rhombohedral chromium tribromide
functional: r2SCAN+U+rVV10
μ_0M_s: 0.33 T
measured: saturation magnetisation = 0.339 T (low temperature, T to 0 K)

Rb3CuF5 in P4/mbm, no. 127
functional: r2SCAN+U
μ_0M_s: 0.068 T

PdGe12Si16P3 in P1
functional: r2SCAN
μ_0M_s: 0.014 T
spin polarization at the Fermi level: -4 %

Ta2Ni9Sn in P4/mmm
functional: r2SCAN
μ_0M_s: 0.076 T
spin polarization at the Fermi level: 7 %